Calculated properties

[r2SCAN+rVV10] monoclinic rubidium barium uranium selenide Rb3Ba2USe6 (C2/m, No. 12): unit cell volume (Z = 2) = 843.1 Å³, volume per atom = 35.13 Å³
[GGA-PBEsol] antifluorite Li2Se (Fm-3m): cell volume V (12 atoms) = 210.3 Å³
[r²SCAN] rhombohedral KRu(SO4)2 (R-3, No. 148): unit cell volume (hexagonal axes) = 470.5 Å³, number of atoms in the cell = 36
[LDA] ZrGeS3Te (P3m1): unit cell volume (Z = 1) = 129.0 Å³, volume per atom = 21.49 Å³
[r2SCAN+D4] orthorhombic strontium calcium mercury phosphide SrCaHgP2 (Cmc2_1, No. 36): volume of the unit cell = 491.2 Å³, number of atoms in the cell = 20
[r²SCAN] hexagonal titanium tin phosphide Ti5Sn3P (P6_3/mcm, No. 193): unit cell volume = 320.0 Å³, number of formula units Z = 2
[PBE+U] tetragonal barium nickel chromium oxide Ba5Ni2CrO10 (I4/mmm, No. 139): unit cell volume = 582.8 Å³, number of atoms in the cell = 36
[GGA-PBEsol] orthorhombic Mn-Co compound Mn5Co (Pmmm, No. 47): volume of the conventional unit cell = 61.78 Å³, number of formula units Z = 1
[WC] hexagonal yttrium palladium phosphide YPdP (P6_3/mmc, No. 194): cell volume = 110.8 Å³, number of atoms in the cell = 6
[r²SCAN] cubic Zr-Mn-Ni compound ZrMnNi4 (F-43m, No. 216): unit cell volume = 307.2 Å³, number of formula units Z = 4, volume per atom = 12.80 Å³
[r2SCAN+rVV10] monoclinic PtRu3GeSi3 (Pm, No. 6): volume of the unit cell = 111.7 Å³, number of formula units Z = 1
[r2SCAN+D3(BJ)-ATM] trigonal Sc3GeS2 (P-3m1, No. 164): volume of the conventional unit cell = 111.9 Å³, number of formula units Z = 1, volume per atom = 18.65 Å³
[GGA-PBE] zinc-blende aluminum phosphide (F-43m, No. 216): cell volume (Z = 4) = 166.9 Å³, volume per atom = 20.86 Å³
[rVV10] TiSn2NbSe8 (P3m1): unit-cell volume = 299.5 Å³, number of atoms in the cell = 12
[r²SCAN] Hg3Zn3Se2Te4 (Pmm2): unit cell volume (12 atoms) = 357.2 Å³, volume per atom = 29.76 Å³
[GGA-PBEsol] orthorhombic ZnHgSeTe (Pmm2, No. 25): volume of the unit cell (4 atoms) = 113.1 Å³, volume per atom = 28.27 Å³